First-principles data

Within PBEsol against the same structure, C15 ScIr2 (compare: structure) is found to have a PBEsol energy above the lower-energy polymorph reported for this attempt of 40 meV/atom.

ZrGa2 in Cmmm (compare: structure) was studied in PBEsol against the same structure, where its PBEsol energy above the lower-energy polymorph reported for this attempt equals 7 meV/atom.